First-principles data

CuRhO2 (10-14) (R-3m) grown on KO (010) (Cmce) by r2SCAN+rVV10 → closest atomic contact across the interface 2.53 angstrom
LuZnPO in R-3m, #166, at 600 kelvin by r2SCAN → a-axis κ_ph within one 100 nm crystallite 2.7 W/(m K), lattice thermal conductivity along the b axis within a single 100 nm grain 2.7 W/(m K), c-axis κ_ph within one 100 nm crystallite 1.4 W/(m K)